## orthorhombic SmMnO3, for T = 300 K
r2SCAN+U results
κL,a: 5.3 W/(m·K)
κph ∥ b: 7.7 W/(m·K)
c-axis lattice thermal conductivity: 6.3 W/(m·K)

## AgZnCrF6 (silver zinc chromium fluoride) (P-31c), for T = 300 K
r2SCAN+U results
phonon thermal conductivity: 1.7 W/(m·K)
isotopically pure κph: 1.7 W/(m·K)
lattice thermal conductivity κL for 100 nm grains: 1.5 W/(m·K)
phononic thermal diffusivity: 0.65 mm²/s
ρc_v: 2.57 MJ/(m³ K)
heat-capacity-weighted anharmonic linewidth-to-frequency ratio in percent: 4.0

## Cu2MgSiS4 (I-42m), for T = 300 K
DFT (r2SCAN) results
κL,a: 6.4 W/(m·K)
κph ∥ b: 6.4 W/(m·K)
c-axis lattice thermal conductivity: 4.8 W/(m·K)

## Ca3Al3SbSi2O14 (P321), at 300 K
DFT (r2SCAN) results
phonon thermal conductivity: 1.9 W/(m·K)
isotopically pure κph: 1.9 W/(m·K)
lattice thermal conductivity κL for 100 nm grains: 1.8 W/(m·K)
phononic thermal diffusivity: 0.80 mm²/s
ρc_v: 2.38 MJ/(m³ K)
heat-capacity-weighted anharmonic linewidth-to-frequency ratio in percent: 3.8

## Fe(SeO4)F (C2/c), for T = 300 K
r2SCAN+U results
κL,a: 4.8 W/(m·K)
κph ∥ b: 2.0 W/(m·K)
c-axis lattice thermal conductivity: 4.6 W/(m·K)

## CuMnSbS4 (Imma), for T = 600 K
DFT (r2SCAN) results
remark: metallic, and in good metals electrons carry most of the heat; the lattice part leaves out scattering by electrons, so may be too high
κL,a: 1.9 W/(m·K)
κph ∥ b: 2.1 W/(m·K)
c-axis lattice thermal conductivity: 1.8 W/(m·K)

## double perovskite Sr2CoTeO6, for T = 300 K
r2SCAN+U results
phonon thermal conductivity: 2.6 W/(m·K)
isotopically pure κph: 2.6 W/(m·K)
lattice thermal conductivity κL for 100 nm grains: 2.2 W/(m·K)
phononic thermal diffusivity: 1.0 mm²/s
ρc_v: 2.63 MJ/(m³ K)
heat-capacity-weighted anharmonic linewidth-to-frequency ratio in percent: 2.9

## NaAlMo2O8 (sodium aluminum molybdenum oxide) (C2/c), for T = 300 K
DFT (r2SCAN) results
κL,a: 2.5 W/(m·K)
κph ∥ b: 1.5 W/(m·K)
c-axis lattice thermal conductivity: 1.1 W/(m·K)

## PrEr3S6 (praseodymium erbium sulfide) (P21/m), for T = 300 K
DFT (r2SCAN) results
κL,a: 2.6 W/(m·K)
κph ∥ b: 4.5 W/(m·K)
c-axis lattice thermal conductivity: 3.5 W/(m·K)

## MoTeS (R3m), at 300 K
r2SCAN+rVV10 results
κL,a: 42 W/(m·K)
κph ∥ b: 42 W/(m·K)
c-axis lattice thermal conductivity: 3.0 W/(m·K)

## koettigite (Zn3(AsO4)2·8H2O), for T = 300 K
r2SCAN+rVV10 results
phonon thermal conductivity: 3.0 W/(m·K)
isotopically pure κph: 3.0 W/(m·K)
lattice thermal conductivity κL for 100 nm grains: 2.5 W/(m·K)
phononic thermal diffusivity: 1.1 mm²/s
ρc_v: 2.69 MJ/(m³ K)

## aeschynite-type CaTa2O6, for T = 300 K
DFT (r2SCAN) results
κL,a: 4.3 W/(m·K)
κph ∥ b: 9.9 W/(m·K)
c-axis lattice thermal conductivity: 3.7 W/(m·K)

## clinopyroxene CaMnGe2O6, for T = 300 K
r2SCAN+U results
phonon thermal conductivity: 4.6 W/(m·K)
isotopically pure κph: 4.7 W/(m·K)
lattice thermal conductivity κL for 100 nm grains: 3.5 W/(m·K)
phononic thermal diffusivity: 1.8 mm²/s
ρc_v: 2.52 MJ/(m³ K)
heat-capacity-weighted anharmonic linewidth-to-frequency ratio in percent: 2.0

## Cu2ZnSnSeS3 (P1), for T = 300 K
DFT (r2SCAN) results
κL,a: 8.2 W/(m·K)
κph ∥ b: 7.4 W/(m·K)
c-axis lattice thermal conductivity: 8.1 W/(m·K)

## AgCoF6 (silver cobalt fluoride) (P-1), for T = 300 K
r2SCAN+U+rVV10 results
κL,a: 4.5 W/(m·K)
κph ∥ b: 3.0 W/(m·K)
c-axis lattice thermal conductivity: 5.6 W/(m·K)

## AuGeS (Pmn21), at 600 K
DFT (r2SCAN) results
remark: metallic, and in good metals electrons carry most of the heat; the lattice part leaves out scattering by electrons, so may be too high
κL,a: 1.6 W/(m·K)
κph ∥ b: 1.2 W/(m·K)
c-axis lattice thermal conductivity: 1.8 W/(m·K)

## LaMnSbO6 (P312), for T = 300 K
r2SCAN+U results
κL,a: 9.2 W/(m·K)
κph ∥ b: 9.2 W/(m·K)
c-axis lattice thermal conductivity: 7.2 W/(m·K)

## MgSeO3·2H2O (P21/c), for T = 300 K
DFT (r2SCAN) results
κph ∥ b: 2.5 W/(m·K)

## RhSb3S8 (R-3m), for T = 600 K
r2SCAN+rVV10 results
remark: metallic, and in good metals electrons carry most of the heat; the lattice part leaves out scattering by electrons, so may be too high
κL,a: 3.9 W/(m·K)
κph ∥ b: 3.9 W/(m·K)
c-axis lattice thermal conductivity: 0.89 W/(m·K)

## cubic spinel ZnIn2O4, for T = 600 K
DFT (r2SCAN) results
phonon thermal conductivity: 8.1 W/(m·K)
isotopically pure κph: 8.1 W/(m·K)
lattice thermal conductivity κL for 100 nm grains: 4.8 W/(m·K)
phononic thermal diffusivity: 2.6 mm²/s
ρc_v: 3.07 MJ/(m³ K)
heat-capacity-weighted anharmonic linewidth-to-frequency ratio in percent: 3.5

## ZnIn2Se2S2 (C2), for T = 600 K
r2SCAN+rVV10 results
κL,a: 3.0 W/(m·K)
κph ∥ b: 2.8 W/(m·K)
c-axis lattice thermal conductivity: 2.7 W/(m·K)

## MnGeSe4 (P2/m), for T = 300 K
r2SCAN+rVV10 results
remark: metallic, and in good metals electrons carry most of the heat; the lattice part leaves out scattering by electrons, so may be too high
κL,a: 13 W/(m·K)
κph ∥ b: 14 W/(m·K)
c-axis lattice thermal conductivity: 2.8 W/(m·K)

## Al4SnS7 (aluminum tin sulfide) (Pmn21), for T = 600 K
DFT (r2SCAN) results
phonon thermal conductivity: 1.8 W/(m·K)
isotopically pure κph: 1.8 W/(m·K)
lattice thermal conductivity κL for 100 nm grains: 1.3 W/(m·K)
phononic thermal diffusivity: 1.1 mm²/s
ρc_v: 1.66 MJ/(m³ K)
heat-capacity-weighted anharmonic linewidth-to-frequency ratio in percent: 2.9

## Ag2PbO2 (silver lead oxide) (C2/c), for T = 300 K
DFT (r2SCAN) results
κL,a: 2.6 W/(m·K)
κph ∥ b: 1.7 W/(m·K)
c-axis lattice thermal conductivity: 2.4 W/(m·K)

## γ-TeO2, for T = 300 K
DFT (r2SCAN) results
phonon thermal conductivity: 2.5 W/(m·K)
isotopically pure κph: 2.6 W/(m·K)
lattice thermal conductivity κL for 100 nm grains: 1.9 W/(m·K)
phononic thermal diffusivity: 1.2 mm²/s
ρc_v: 2.05 MJ/(m³ K)
heat-capacity-weighted anharmonic linewidth-to-frequency ratio in percent: 3.0
experiment: TeO2 (paratellurite, P41212): thermal conductivity 3 W/(m K) (single crystal)

## Sr2Al2SiO7 (P21), for T = 600 K
DFT (r2SCAN) results
κL,a: 1.7 W/(m·K)
κph ∥ b: 2.7 W/(m·K)
c-axis lattice thermal conductivity: 2.5 W/(m·K)

## ZnScGaO4 (zinc scandium gallium oxide) (R3m), for T = 300 K
DFT (r2SCAN) results
κL,a: 17 W/(m·K)
κph ∥ b: 17 W/(m·K)
c-axis lattice thermal conductivity: 9.7 W/(m·K)

## BaMnBiF (barium manganese bismuth fluoride) (P4/nmm), for T = 300 K
r2SCAN+rVV10 results
κL,a: 4.5 W/(m·K)
κph ∥ b: 4.5 W/(m·K)
c-axis lattice thermal conductivity: 3.3 W/(m·K)

## Sb2Si3O9 (P63/m), for T = 300 K
r2SCAN+rVV10 results
phonon thermal conductivity: 2.5 W/(m·K)
isotopically pure κph: 2.6 W/(m·K)
lattice thermal conductivity κL for 100 nm grains: 1.8 W/(m·K)
phononic thermal diffusivity: 1.2 mm²/s
ρc_v: 2.06 MJ/(m³ K)
heat-capacity-weighted anharmonic linewidth-to-frequency ratio in percent: 2.8

## SnSeS (P63mc), for T = 300 K
r2SCAN+rVV10 results
κL,a: 11 W/(m·K)
κph ∥ b: 11 W/(m·K)
c-axis lattice thermal conductivity: 1.6 W/(m·K)

## AuGaO2 (P63/mmc), at 300 K
DFT (r2SCAN) results
κL,a: 21 W/(m·K)
κph ∥ b: 21 W/(m·K)
c-axis lattice thermal conductivity: 31 W/(m·K)

## CaMg3O4 (calcium magnesium oxide) (Cmmm), for T = 600 K
DFT (r2SCAN) results
phonon thermal conductivity: 6.8 W/(m·K)
isotopically pure κph: 6.8 W/(m·K)
lattice thermal conductivity κL for 100 nm grains: 5.5 W/(m·K)
phononic thermal diffusivity: 1.8 mm²/s
ρc_v: 3.70 MJ/(m³ K)
heat-capacity-weighted anharmonic linewidth-to-frequency ratio in percent: 5.1